Simulation summary

r2SCAN with HSE06 band edges gives a missing Cu atom (v_Cu) in Cu₂GaInO₄ in P-3m1, trigonal a charge-state transition level (0/-1) referenced to the VBM of 0.11 eV and a charge-state transition level (0/-1) under the CBM of 1.76 eV.
DFT (r2SCAN) predicts that ErOs2Si2 in I4/mmm has an a-axis plasma energy of 4.5 eV and a plasma energy along the c axis of 5.5 eV.
DFT (r2SCAN) predicts that Al₈CrIr₂ in Immm, orthorhombic has a ⟨q_Bader⟩(Cr) of -0.97 e, a ⟨q_Bader⟩(Ir) of -5.18 e and a ⟨q_Bader⟩(Al) of 1.42 e.
DFT (r2SCAN) gives NpOS in P4/nmm a calculated electronic band gap Eg with SOC included of 0.00 eV.
DFT (r2SCAN) gives IrSnTi in Cm, monoclinic a calculated band gap Eg of 0.5 eV.
DFT (r2SCAN) predicts that PdCoO₂/CdS(000-1) has an interface energy per unit area of -1.26 J/m².
DFT (r2SCAN) gives NaClO4 in Pnma an electron effective mass along the b axis of 0.55 m_0, a me* along c of 0.62 m_0 and an effective mass of electrons along the crystallographic a axis of 0.66 m_0.
r2SCAN+rVV10 predicts that KS₄Ta in C2/c, monoclinic has a calculated band gap Eg of 1.1 eV.
DFT (r2SCAN) gives ZrRuRhZn in Pmmm a main component Vzz of the EFG tensor at Zr of 0.89 ×10²¹ V/m², an EFG asymmetry parameter η at the Zr site of 0.77, a Zr quadrupolar coupling magnitude of 3.80 MHz, a position of the highest-frequency peak in the zirconium NQR spectrum of 1.04 MHz, a main component Vzz of the EFG tensor at Ru of -8.87 ×10²¹ V/m² and an EFG asymmetry parameter η at the Ru site of 0.15.
HISS gives Cu₃Ge in I4/mmm, tetragonal a density of states within about 0.2 eV of the Fermi energy of 0.177 states/eV per atom and an average electron speed at the Fermi level of 11.53 10⁵ m/s.
r2SCAN+rVV10 and r2SCAN gives CaGeSe₂ in Pm, monoclinic (remark: signs depend on the cell's orientation) a piezo constant e11 of -0.67 C/m2, a piezo constant e12 of 0.21 C/m2, a piezo constant e13 of -0.29 C/m2, a piezo constant e15 of -0.09 C/m2, a piezo constant e24 of 0.32 C/m2 and a piezo constant e26 of -1.63 C/m2.
hybrid DFT (HSE06) predicts that a neutral Cu-on-Ir antisite defect (Cu_Ir) in Cu₄HfIr in F-43m, cubic (24 atoms/cell) has a density of states within about 0.4 eV of the Fermi energy of 0.426 states/eV per atom.